Calculated properties

According to r²SCAN, AgAuSn2 [R3m, no. 160] has a reflectance (450 nm) of 69 %, a reflectance (550 nm) of 77 %, a reflectance (633 nm) of 81 % and a reflectance (650 nm) of 81 %. At the r²SCAN+rVV10 level, CuNiTe2 [P-4m2, no. 115] shows a reflectance (450 nm) of 38 %, a reflectance (550 nm) of 38 %, a reflectance (633 nm) of 63 % and a reflectance (650 nm) of 66 %. According to r²SCAN, Sc3CSbN [P-3m1, no. 164] has a reflectance (450 nm) of 39 %, a reflectance (550 nm) of 50 %, a reflectance (633 nm) of 53 % and a reflectance (650 nm) of 53 %. At the r²SCAN level, La3Al2 [P4/mbm, no. 127] shows a reflectance (450 nm) of 58 %, a reflectance (550 nm) of 56 %, a reflectance (633 nm) of 58 % and a reflectance (650 nm) of 58 %. According to r²SCAN, Y2ScPd3 [P-3m1] has a reflectance (450 nm) of 33 %, a reflectance (550 nm) of 47 %, a reflectance (633 nm) of 61 % and a reflectance (650 nm) of 63 %. At the r²SCAN level, YPdAs2 [I4/mmm] shows a reflectance (450 nm) of 50 %, a reflectance (550 nm) of 49 %, a reflectance (633 nm) of 54 % and a reflectance (650 nm) of 56 %. At the r²SCAN level, ScRe2 [P63/mmc, no. 194] shows a reflectance (450 nm) of 54 %, a reflectance (550 nm) of 63 %, a reflectance (633 nm) of 64 % and a reflectance (650 nm) of 64 %. According to r²SCAN, Ru5Al4Si [P4/mmm, no. 123] has a reflectance (450 nm) of 36 %, a reflectance (550 nm) of 24 %, a reflectance (633 nm) of 34 % and a reflectance (650 nm) of 44 %.